{"formula": "Fe2Co2Ni5Au3", "sg": "Cm", "xc": "HISS", "remark": "another spin order may be lower", "net magnetic moment per f.u. [μB]": 14.92}
{"formula": "Co₅Zn₈", "sg": "I4̄3m", "xc": "r2SCAN meta-GGA", "net magnetic moment [μB per formula unit]": 0.00}
{"formula": "InPu₂Cl₆", "sg": "P3̄1m", "xc": "r2SCAN+rVV10", "magnetic moment per formula unit [μB]": 11.00}
{"formula": "SrCaIrGaO₆", "sg": "Cm", "xc": "r2SCAN meta-GGA", "remark": "another spin order may be lower", "net magnetic moment [μB per formula unit]": 2.0}
{"formula": "V2RhGa", "sg": "I4/mmm", "xc": "r2SCAN meta-GGA", "net moment [μB/formula unit]": 0.00}
{"formula": "NaBi₃O₆", "sg": "R3", "xc": "r2SCANh", "net moment [μB/formula unit]": 0.00}
{"formula": "OsAs2P2", "sg": "P21/c", "xc": "r2SCAN+rVV10", "magnetic moment [μB/formula unit]": 0.00}
{"formula": "AgNiF₃", "sg": "Pmn2₁", "xc": "r2SCAN+U", "net magnetic moment per f.u. [μB]": 0.00}
{"formula": "Ba3Cr4Mn2As6", "sg": "I4/mmm", "xc": "DFT (PBE)", "net magnetic moment [μB per formula unit]": 0.00}
{"formula": "Ba₂UCoS₆", "sg": "Fm3̄m", "xc": "AM05", "remark": "another spin order may be lower", "magnetic moment [μB/formula unit]": 1.01}
{"formula": "Na₂CrS₂", "sg": "Cmc2₁", "xc": "DFT (PBE)", "magnetic moment per formula unit [μB]": 0.00}
{"formula": "Sr₂LuBiO₆", "sg": "P2₁/c", "xc": "r2SCAN meta-GGA", "total magnetic moment [μB/formula unit]": 0.00}